Crystal  Symmetry  System  Method  Wavenumber below which modes carry 50% of the heat in a polycrystal with 100 nm grains [cm⁻¹]  Wavenumber below which modes carry 90% of the heat in a polycrystal with 100 nm grains [cm⁻¹]
CuCoO3  R-3, #148  600 K  r²SCAN+U  133  265
pyrochlore Hg2Ni2OF6  -  600 K  r²SCAN+U  46  302
Lu4Zr3O12  P1, #1  300 K  r²SCAN  57  205
SrMgCr(PO4)2  P-1, #2  600 K  r²SCAN+U  63  380
CrSbS3  Pnma, #62  600 K  r²SCAN+rVV10  86  189
Dy2Ru2O7  Fd-3m, #227  600 K  r²SCAN  58  381
AgCrSnSe4  Imma, #74  300 K  r²SCAN  39  123
Bi2CuIrO8  Cmmm, #65  300 K  r²SCAN  72  182